Simulation summary

Q: What does PET-MAD-S 1.6 (machine-learned potential) give for In2Ga2NSb3 in P3m1, No. 156?
A: The volume of the conventional unit cell is 218.4 Å³ and the number of formula units Z is 1.

Task: estimate the r²SCAN result for BaTiOF4 in Pbcm, No. 57.
Answer: volume of the conventional unit cell (Z = 4) 391.7 Å³

Q: What does GGA-PBEsol give for CaCuCN in P4/nmm, No. 129?
A: The volume of the conventional unit cell (Z = 2) is 90.16 Å³.

Q: What does PET-MAD-S 1.6+D3(BJ) (machine-learned potential) give for In2Ga2BAs5 in I-4m2?
A: The volume of the conventional unit cell (Z = 2) is 449.7 Å³ and the volume per atom is 22.49 Å³.